According to DFT-LDA, In5SbTe9 in P31m has a unit cell volume of 452.4 Å³ and a number of atoms in the cell of 15.

At the r²SCAN level, intermetallic Li₂PdPtBe₄ in P4/mmm shows a unit cell volume of 85.20 Å³, a number of formula units Z of 1 and a volume per atom of 10.65 Å³.

At the HSEsol level, intermetallic NaCaCdBi in F4̄3m shows a unit cell volume (Z = 4) of 442.9 Å³.

According to r²SCAN+rVV10, Cu5Al25TeS39 in P1 has a unit cell volume of 1424 Å³, a number of formula units Z of 1 and a volume per atom of 20.35 Å³.

According to r²SCAN+rVV10, F25 Li2 Mg22 N7 in Pmm2 has a unit cell volume (56 atoms) of 590.2 Å³.

According to PBE+D3(BJ), 1T-PtSe₂ in P3̄m1 has a unit cell volume of 59.32 Å³ and a number of atoms in the cell of 3.

At the PET-OMat-S (machine-learned potential) level, MgCdGe in F-43m shows a unit cell volume (Z = 4) of 273.1 Å³.

At the r²SCAN+rVV10 level, Sr3Ge2O7 in I4/mmm shows a unit cell volume of 288.7 Å³, a number of atoms in the cell of 24 and a volume per atom of 12.03 Å³.

At the EAM (force field) level, PdFe in Pm-3m (remark: not the ground state) shows a unit cell volume (2 atoms) of 26.29 Å³.

According to GGA-PBEsol, Al1 Na1 S1 Se1 in R3m has a unit cell volume (hexagonal axes, Z = 3) of 231.1 Å³.

At the SevenNet-0 (machine-learned potential) level, the lanthanum yttrium arsenide LaY₄As₅ in R3̄m shows a unit cell volume (hexagonal axes) of 773.6 Å³, a number of formula units Z of 3 and a volume per atom of 25.79 Å³.

According to rev-vdW-DF2, SnH4 in I-43m (remark: doubtful: two programs disagree under rev-vdW-DF2) has a unit cell volume of 171.0 Å³, a number of formula units Z of 2 and a volume per atom of 17.10 Å³.

According to r²SCAN, GaSn3 in Fm-3m has a unit cell volume of 402.0 Å³ and a number of formula units Z of 4.

According to PET-OMAD-S (machine-learned potential), YSc2InN4 in I4/mmm has a unit cell volume of 197.7 Å³, a number of atoms in the cell of 16 and a volume per atom of 12.36 Å³.

At the vdW-DF3-opt1 level, MgZn3S2Te2 in R3m shows a unit cell volume (hexagonal axes) of 590.3 Å³, a number of formula units Z of 3 and a volume per atom of 24.60 Å³.

At the GGA-PBE level, wurtzite ZnSe shows a unit cell volume (Z = 2) of 94.64 Å³ and a volume per atom of 23.66 Å³.